DFT results

| crystal | space group | theory | electron density of states mass [m_e] | effective density of conduction states at 300 K [per cm³] | distance to the next conduction band [eV] | hole mass [m_e] | hole density of states mass [m_e] | effective density of valence states at 300 K [per cm³] |
|---|---|---|---|---|---|---|---|---|
| Ca4Hf4O11 | Pm, monoclinic | r2SCAN | 1.1 | 3e+19 | 0.29 | 0.67 | 0.68 | 1.4e+19 |
| Rb4P21I | Cmcm | r2SCAN+rVV10 | 1.2 | 3.2e+19 | 0.29 | 2.3 | 2.5 | 1e+20 |
| Cs3CeEr3Se8 | R-3m, rhombohedral | r2SCAN+rVV10 | 27 | 3.4e+21 | 0.18 | 1.1 | 2.4 | 9.2e+19 |
| Rb3Y2BiSe6 | C2/m, monoclinic | r2SCAN+rVV10 | 1.4 | 4.2e+19 | 0.24 | 1.4 | 5.7 | 3.4e+20 |
| Ta9O21(PO4) | I-4, tetragonal | r2SCAN | 2.8 | 1.2e+20 | 0.00 | 4.6 | 4.7 | 2.6e+20 |
| Ag2HgSiSe3S | Cm, monoclinic | r2SCAN+rVV10 | 0.19 | 2.1e+18 | 1.66 | 0.88 | 1.4 | 4.1e+19 |
| InGeTe3 | R-3, rhombohedral | r2SCAN+rVV10 | 0.25 | 3.1e+18 | 0.38 | 0.52 | 2.8 | 1.2e+20 |
| Li2BaSiSe4 | I-42m, tetragonal | r2SCAN+rVV10 | 0.40 | 6.4e+18 | 1.67 | 0.79 | 0.76 | 1.7e+19 |
| Rb3Ho2BiS6 | C2/m | r2SCAN+rVV10 | 1.3 | 3.6e+19 | 0.37 | 1.5 | 6.0 | 3.7e+20 |
| CsGa2P5O16 | Pc, monoclinic | r2SCAN | 0.52 | 9.4e+18 | 1.13 | 12 | 8.5 | 6.2e+20 |
| TlAgZrSeS2 | P2_1/m, monoclinic | r2SCAN | 3.9 | 1.9e+20 | 0.16 | 0.86 | 1.8 | 6.3e+19 |
| K5NaH6 | C2/m, monoclinic | r2SCAN | 0.65 | 1.3e+19 | 0.76 | 3.9 | 7.4 | 5.1e+20 |